Simulation summary

- Ca4N2HI in R-3m: r²SCAN volume 19.3 Å³/atom
- CaLaY2Te4 in P2/m, +1.6% uniaxial strain along [001]: BEEF-vdW volume 31.8 Å³/atom
- CaLa2Pd4Ga3 in P-4m2: r²SCAN volume 21.0 Å³/atom
- BaGa in Imma: r²SCAN volume 31.5 Å³/atom
- Mo$_{5}$W in Cmmm: r²SCAN volume 15.7 Å³/atom
- Co7O8 in P1: r2SCAN+U volume 12.5 Å³/atom
- Hf6CNO in P312, -1.5% uniaxial strain along [1-100]: r²SCAN volume 15.4 Å³/atom
- In2Al3N5 in R3m, at 20 GPa: PBEsol volume 11.2 Å³/atom
- Mg3Ag2P2Se in P4/mmm: r²SCAN volume 18.6 Å³/atom
- Fe$_{2}$HNi in I4/mmm: r²SCAN volume 9.1 Å³/atom
- Pd5Cd5Sb in I4mm: r2SCAN+rVV10 volume 17.8 Å³/atom
- CoHgS$_{2}$ in R-3m: PET-OMat-S (machine-learned potential) volume 19.0 Å³/atom
- Br$_{5}$CuLi$_{4}$ in R3m: PBEsol volume 23.7 Å³/atom
- Co$_{5}$NbSc$_{4}$ in P4/mmm: r²SCAN volume 15.4 Å³/atom
- Ti4C2As in Cmcm: r²SCAN volume 12.8 Å³/atom
- BaMnS$_{3}$Sr in Pnma: r2SCAN+rVV10 volume 25.3 Å³/atom